With r2SCAN, we obtain for MgNiGa (Imma) a shear modulus G of 68.5 GPa, a Young's modulus E of 171 GPa, a ν of 0.24, a crystallographic density Dx of 5.87 g/cm3, an incompressibility K of 111 GPa and an A^U of 0.22. With r2SCAN+rVV10, we obtain for KCd₂SbBr₈ (P2/m) an average volume per atom of 31.4 Å^3/atom. With r2SCAN with HSE06 band edges, we obtain for a silicon dopant on a zirconium site (Si_{Zr}) in ferroelectric orthorhombic ZrO₂ (under the most favorable growth conditions for the defect) (remark: further charges may be stable) an energy of formation for net charge +3 with the electron chemical potential at the VBM of -0.12 eV, an energy of formation for net charge 0 with the electron chemical potential at the VBM of 2.84 eV, an energy of formation for net charge -1 with the electron chemical potential at the VBM of 7.63 eV and an energy of formation for net charge -2 with the electron chemical potential at the VBM of 12.56 eV. Calculations on CoPt3Cu4 (C2/m) with SevenNet-l3i5 (machine-learned potential) yield an average volume per atom of 13.3 Å^3/atom. Calculations on anatase TiO₂ (I4₁/amd) with r2SCAN yield an a-axis CTE at 300 K of 7.0 ppm/°C, a thermal expansion coefficient along the b axis at 300 K of 7.0 ppm/°C and a c-axis CTE at 300 K of 4.3 ppm/°C. In experiments on it, the linear thermal expansion coefficient is 4.68 10⁻⁶/K (anatase, in the basal plane, 313 K) and the linear thermal expansion coefficient is 7.38 10⁻⁶/K (anatase, along c, 273 K, leading term of polynomial fit to data). Calculations on AlB2-type TaB2 (P6/mmm) with HSE06 yield a formation energy of -0.71 eV per atom. In the lab, TaB2 (P6/mmm) shows a formation enthalpy of -50.2 kcal/mol. Calculations on a (112̄1) slab of ScPtIn (P6̄2m) (terminated by half a plane of Pt, with 2 Pt beneath) with r2SCAN yield a workfunction of 4.07 eV. With r2SCAN, we obtain for LaCeMn₂Sb₂O₂ (P4mm) a volume magnetization μ0M of 0.068 T.